Computed values

compound & space group & method & remark & result \\
\hline
tetragonal In$_{2}$SnPb & I$\bar{4}$m2 & PET-OMAD-S (machine-learned potential) & doubtful: it relaxed to a cell whose proportions differ from the given one's by over 8% & lowest optical phonon at the zone centre (negative if imaginary) 47.78 cm⁻¹ \\
orthorhombic SrLaSi$_{2}$ & Pmc2$_{1}$ & PBEsol & - & lowest optical phonon at the zone centre (negative if imaginary) 84.45 cm⁻¹; electron-phonon coupling constant λ 0.464; electrons' mean free path at 300 K 2.421 nm \\
hexagonal ordered VRhGa$_{0.5}$Al$_{0.5}$ & P$\bar{6}$m2 & MACE-MPA-0 (machine-learned potential) & - & lowest optical phonon at the zone centre (negative if imaginary) -99.26 cm⁻¹ \\
monoclinic CaSnAs$_{2}$O$_{8}$ & C2/m & HSE06 & - & lowest optical phonon at the zone centre (negative if imaginary) 58.26 cm⁻¹ \\